DFT results

Ca2BiGaO6 (#14), Li-on-Ca substitution (Li_Ca), in equilibrium with the competing phases the host would decompose into by r2SCAN with HSE06 band edges (remark: further charges may be stable) → formation energy (charge +3, Fermi level at VBM) -0.29 eV, formation energy (charge +1, Fermi level at VBM) 1.92 eV, formation energy (charge 0, Fermi level at VBM) 2.44 eV, formation energy (charge -1, Fermi level at VBM) 3.34 eV
Y2(CO3)3 (#199), Pm-on-Y substitution (Pm_Y), at the allowed chemical potentials that minimize its formation energy by r2SCAN with HSE06 band edges → formation energy (charge 0, Fermi level at VBM) 0.02 eV
P2Te2O9 (Cc), interstitial O, in the growth that favours it most by r2SCAN with HSE06 band edges → formation energy (charge +2, Fermi level at VBM) 1.59 eV, formation energy (charge +1, Fermi level at VBM) 1.41 eV, formation energy (charge 0, Fermi level at VBM) 2.25 eV, formation energy (charge -2, Fermi level at VBM) 7.70 eV
SrP3 (#12), P-site vacancy (V_P), Wyckoff 4i, x = 0.33, y = 0, z = 0.34, growth conditions giving the defect its lowest formation energy by r2SCAN with HSE06 band edges (remark: further charges may be stable) → formation energy (charge +1, Fermi level at VBM) 0.16 eV, formation energy (charge 0, Fermi level at VBM) 1.10 eV, formation energy (charge -1, Fermi level at VBM) 2.43 eV
double perovskite Ba2MgMoO6, Mg on the Ba site (Mg_Ba), at the allowed chemical potentials that minimize its formation energy by r2SCAN with HSE06 band edges (remark: further charges may be stable) → formation energy (charge 0, Fermi level at VBM) 2.41 eV, formation energy (charge -1, Fermi level at VBM) 6.09 eV
BaAgScS3 (#62), F-on-S substitution (F_S), growth environment most conducive to this defect, lattice site 4c (0.41, 0.25, 0.07) by r2SCAN with HSE06 band edges → formation energy (charge +1, Fermi level at VBM) 0.42 eV, formation energy (charge 0, Fermi level at VBM) 2.27 eV
HgCd3Cl8 (#166), Li-on-Cd substitution (Li_Cd), in equilibrium with the competing phases the host would decompose into by r2SCAN+rVV10 with HSE06 band edges (remark: further charges may be stable) → formation energy (charge +1, Fermi level at VBM) 1.84 eV, formation energy (charge 0, Fermi level at VBM) 1.36 eV, formation energy (charge -1, Fermi level at VBM) 2.58 eV
RhGeTe (#61), H interstitial (H_i), at the allowed chemical potentials that minimize its formation energy by r2SCAN with HSE06 band edges → formation energy (charge +1, Fermi level at VBM) 0.84 eV, formation energy (charge 0, Fermi level at VBM) 1.50 eV
rhombohedral DyOF, Mg-on-Dy substitution (Mg_Dy), at the allowed chemical potentials that minimize its formation energy by r2SCAN with HSE06 band edges (remark: further charges may be stable) → formation energy (charge 0, Fermi level at VBM) 2.17 eV, formation energy (charge -1, Fermi level at VBM) 3.79 eV
ScInF4 (#15), O-on-F substitution (O_F), 8f site at (0.21, 0.46, 0.69), most favorable growth conditions for the defect by r2SCAN with HSE06 band edges → formation energy (charge +1, Fermi level at VBM) 0.80 eV, formation energy (charge -1, Fermi level at VBM) 1.99 eV
Ba4B2ON4 (#64), C-on-N substitution (C_N), at the allowed chemical potentials that minimize its formation energy by r2SCAN with HSE06 band edges → formation energy (charge 0, Fermi level at VBM) 1.67 eV, formation energy (charge -1, Fermi level at VBM) 3.37 eV
K2Cd(SeO3)2 (#166), Cl-on-O substitution (Cl_O), at the allowed chemical potentials that minimize its formation energy by r2SCAN with HSE06 band edges → formation energy (charge +1, Fermi level at VBM) -0.16 eV, formation energy (charge 0, Fermi level at VBM) 2.29 eV, formation energy (charge -1, Fermi level at VBM) 5.75 eV